Computed values

compound, space group, method, calculated band-gap energy [eV]
SrLaCuIn, "F-43m, No. 216", vdW-DF, 0.00
NiPtF6, "R-3, No. 148", HSEsol, 4.38